formula  symmetry  method  result
orthorhombic C2CaO4  Pmna  hybrid DFT (HSE06)  calculated minimum direct band gap 4.97 eV
F-43m BAs(110) on P21/m V2O5(001)  -  r²SCAN+rVV10 with HSE06 band edges  barrier height for holes going from BAs to V2O5 2.16 eV; barrier height for electrons going from V2O5 to BAs 1.08 eV